NaGdSe₂(0001) surface in R3̄m, terminated by a half layer of Na, with Se beneath, from the bulk band edges by r2SCAN+rVV10 -> surface ionization energy 3.50 eV
Zn₃Sb₄O₆F₆(310) surface in I4̄3m, terminated by F (out of O₂F₂), with O (out of O₂F₂), Sb, Zn₂F₂, Sb, OF₂ (out of O₂F₂) and ZnO₂ beneath, from the bulk band edges by hybrid DFT (HSE06) -> surface ionization energy 8.54 eV